| Crystal | Space group | Case | Theory | Remark | Cleavage energy [J/m2] |
|---|---|---|---|---|---|
| SnHgSeTe | R3m | two-dimensional structure, 2L | PBE+D3(BJ) | - | 0.36 |
| pyrochroite H₂MnO₂ | - | two-dimensional structure, 1L | rev-vdW-DF2 | not the ground state | 0.48 |
| WSeTe | P3̄m1 | two-dimensional structure, 1L | r2SCAN+D3(BJ) | - | 0.46 |
| InPN₂ | P3m1 | two-dimensional structure, 3L | PBE+D3(BJ) | - | 0.41 |
| zirconium pentatelluride | Cmcm | two-dimensional structure, 3L | r2SCAN+D3(BJ) | doubtful | 0.28 |
| bismuth telluride | R3̄m | two-dimensional structure, 3L | PBE+D3(BJ) | - | 0.45 |
| boron nitride | P6̄m2 | two-dimensional structure, 1L | rVV10 | - | 0.41 |
| ScAsSe₂Te | R3m | two-dimensional structure, 2L | PBE+D3(BJ) | - | 0.84 |
| RuFeCl₆ | R3 | two-dimensional structure, 1L | rev-vdW-DF2 | doubtful | 0.26 |
| ε-gallium telluride | P6̄m2 | two-dimensional structure, 3L | LDA | - | 0.16 |
| ordered BiSbSe₁.₅Te₁.₅ | Cm | two-dimensional structure, 1L | SevenNet-l3i5+D3(BJ) (machine-learned potential) | - | 0.43 |
| HfTiS4 | P2/m | sheet, 1 layer | PBE+D3(BJ) | - | 0.45 |